| Crystal | Symmetry | Case | Method | Result |
|---|---|---|---|---|
| NiO₂ | - | fluorine dopant on an oxygen site in a sheet, 1 of 24 replaced | AM05 | ionization potential 7.01 eV |
| hexagonal Zr₆PtAl₂ | P6̄2m | - | DFT (r2SCAN) | interband ε2 (0.5 eV) 47; interband ε2 (0.75 eV) 32; interband ε2 (1 eV) 23; interband ε2 (1.25 eV) 20; interband ε2 (1.5 eV) 21; interband ε2 (2 eV) 23 |
| monoclinic Ta₄NbIn | C2/m | - | DFT (r2SCAN) | states at the Fermi level per eV per atom of its element (Ta 5d) 0.75; states at the Fermi level per eV per atom of its element (Nb 4d) 0.53; states at the Fermi level per eV per atom of its element (In 5s) 0.025; states at the Fermi level per eV per atom of its element (In 5p) 0.19 |
| trigonal K₃Ta₂PO₉ | P3̄m1 | - | DSH+SOC | computed smallest direct gap 5.084 eV |